DFT results

We ran r2SCAN+rVV10 with HSE06 band edges on a native selenium interstitial in Al2TeSe2 [I41md] (under the most favorable growth conditions for the defect) and found that its formation energy with Fermi level in mid gap is 1.15 eV.
We ran r2SCAN with HSE06 band edges on a sulfur-for-nitrogen substitution in Sr3CoC3N3 [P63/m] (under the most favorable growth conditions for the defect) (remark: further charges may be stable) and found that its formation energy with Fermi level in mid gap is 3.42 eV.
We ran r2SCAN+rVV10 with HSE06 band edges on a native antimony interstitial in antimony trisulfide [C2/m] (under the most favorable growth conditions for the defect) (remark: further charges may be stable) and found that its formation energy with Fermi level in mid gap is 1.36 eV.
When S on Zn's site in Zn4Se3S [P-43m] (in the growth that favours it most) is calculated with r2SCAN with HSE06 band edges, the formation energy with Fermi level in mid gap is 2.39 eV.
We ran r2SCAN+rVV10 with HSE06 band edges on a silicon-for-gallium substitution in AlGaSb2 [I-42d] (under the most favorable growth conditions for the defect) and found that its formation energy with Fermi level in mid gap is 0.93 eV.
We ran r2SCAN+rVV10 with HSE06 band edges on a tellurium-on-mercury antisite defect in Cd7HgTe8 [F-43m] (under the most favorable growth conditions for the defect) (remark: further charges may be stable) and found that its formation energy with Fermi level in mid gap is 1.44 eV.
When a carbon-for-nitrogen substitution in Ga3InN4 [P3m1] (1b site at (1/3, 2/3, 0.44), chemical potentials set by the host's decomposition phases) is calculated with r2SCAN with HSE06 band edges (remark: further charges may be stable), the formation energy with Fermi level in mid gap is 3.13 eV.
We ran r2SCAN with HSE06 band edges on a holmium-for-scandium substitution in B-type scandium oxide [C2/m] (4i site at (0.14, 0, 0.49), under the growth conditions most favorable for the defect) and found that its formation energy with Fermi level in mid gap is 0.27 eV.
When interstitial H in Li2Ba2SbAs [P-6m2] (in the growth that favours it most) is calculated with r2SCAN+rVV10 with HSE06 band edges, the formation energy with Fermi level in mid gap is 0.78 eV.
We ran r2SCAN with HSE06 band edges on a magnesium-for-zinc substitution in ZnCs3H5 [I4/mcm] (in equilibrium with the host's decomposition products) and found that its formation energy with Fermi level in mid gap is 0.03 eV.
We ran r2SCAN+rVV10 with HSE06 band edges on a native antimony interstitial in CuSrSb [P63/mmc] (under the most favorable growth conditions for the defect) (remark: further charges may be stable) and found that its formation energy with Fermi level in mid gap is 1.98 eV.
When N on O's site in Ba2Mg(BO3)2 [R-3m] (in the growth that favours it most) is calculated with r2SCAN with HSE06 band edges, the formation energy with Fermi level in mid gap is 1.60 eV.